First-principles data

Si3NbO8 (Cmmm, #65) by WC => unit cell volume (24 atoms) 210.9 Å³
Sn2Au2La (I4/mmm, #139) by HSEsol => conventional cell volume 237.3 Å³, number of formula units Z 2, volume per atom 23.73 Å³
In4NiCe (Cmcm, #63) by r2SCAN => conventional cell volume (Z = 4) 542.9 Å³
InHBrI (R3m, #160) by LDA => volume of the conventional unit cell (hexagonal axes) 264.2 Å³, number of atoms in the cell 12
AlLu2ScO6 (P-6m2, #187) by PBE => volume of the conventional unit cell (Z = 1) 125.2 Å³
Co3Ni (P4/nmm, #129) by PET-OMat-S (machine-learned potential) => unit cell volume (Z = 2) 86.65 Å³
Ta (tantalum) (Fm-3m, #225) by SCAN => unit cell volume (4 atoms) 72.48 Å³
InCo2U (Fm-3m, #225) by r2SCAN (remark: doubtful) => cell volume (Z = 4) 268.0 Å³